Calculated properties

1. Ba2InBi2 (space group P4/mbm): r²SCAN+rVV10 minimum Bi–Bi interatomic distance 3.04 Å, nearest-neighbour In–Bi distance 3.45 Å, nearest-neighbour Ba–Bi distance 3.52 Å
2. Ca4YNi8Si2(211) slab (space group I41/a): RPBE RPBE adsorption energy of N -0.87 eV
3. Li2BaGeSe2S2 (space group C2): r²SCAN shifted to the HSE06 gap long-wavelength refractive index 2.22, clamped-ion dielectric permittivity ε(∞) 4.91, n at 589 nm 2.32, double refraction at long wavelengths 0.029, birefringence at 589 nm 0.040, photon energy at which the direct absorption coefficient reaches 1 μm⁻¹ 3.71 eV
4. Sr4BiNTe (space group I4mm): r²SCAN+rVV10 shifted to the HSE06 gap refractive index perpendicular to the c axis at 589 nm 3.18, index of refraction for c-polarized light (589 nm) 2.90
5. Zr2Pd2Ag2InAl (space group P-4m2), Pb substituting for In, 1 in 4: HSE12s density of electronic states g(E) within roughly 0.4 eV on either side of the Fermi level 0.302 states/eV per atom
6. CuInAg (space group P21/m): MACE-MPA-0 (machine-learned potential) bulk modulus 77 GPa
7. Y2RhSbO7 (space group Imma): DFT-HSE06 clamped-ion dielectric permittivity ε(∞) 4.53, refraction index 2.13, optical anisotropy Δn 0.061, reflectance R (hν < E_g) 0.130, electronic polarizability volume 17.3 Å³ per formula unit
8. Cr2Mn3C2 (space group C2/c): DFT-r2SCAN Cr-site V_zz -4.75 ×10²¹ V/m², η_Q(Cr) 0.51, magnitude of C_Q(Cr) 17.2 MHz, maximum chromium nuclear quadrupole resonance (NQR) frequency 8.98 MHz, C-site V_zz 1.04 ×10²¹ V/m², η_Q(C) 0.32
9. Pd9AgSb2 (space group P4/mmm): DFT-r2SCAN average Bader volume of Pd 15.8 Å³, average Bader volume of Ag 15.4 Å³, average Bader volume of Sb 16.8 Å³
10. Cs4ThO4 (space group C2/m): DFT-HSE06 calculated energy gap 3.13 eV
11. CrNi6Bi (space group P4/mmm): MVS density of electronic states g(E) within roughly 0.2 eV on either side of the Fermi level 1.244 states/eV per atom, spin polarization near E_F 34.97 %, highest spin moment of any atom 2.884 Bohr magnetons
12. InGaSeTe (space group P3m1), (0001) in-plane biaxial strain of -1.5%, no out-of-plane cell relaxation: MACE-MPA-0+D3(BJ) (machine-learned potential) E_strain 3.542 meV/atom, average in-plane stress (σ_xx + σ_yy)/2 (tensile > 0) -1.311 GPa
13. NiCu2 (space group P-3m1), +2.25% uniaxial deformation along [11-20]: OFR2 density of electronic states g(E) within roughly 0.2 eV on either side of the Fermi level 0.595 states/eV per atom, ⟨v_F⟩ 4.753 10⁵ m/s, E_strain 3.455 meV/atom, σ_uniaxial (tensile > 0) 4.096 GPa
14. Hg2Cd2Se3Te (space group Pm), (100) in-plane biaxial strain of +0.75%: DFT-r2SCAN E_strain 0.825 meV/atom, average in-plane stress (σ_xx + σ_yy)/2 (tensile > 0) 0.572 GPa
15. AlNbO4(001) deposited on Ta3N5(023): r²SCAN+rVV10 W_sep 1.94 J/m^2, shortest distance across the interface 1.99 Å, interfacial dipole shift -0.14 eV
16. a-Ga33Si5.8O61.2: r²SCAN+rVV10 (remark: a learned potential made the glass) average Born effective charge of Ga 2.96 e, average Born effective charge of O -1.92 e, average Born effective charge of Si 3.29 e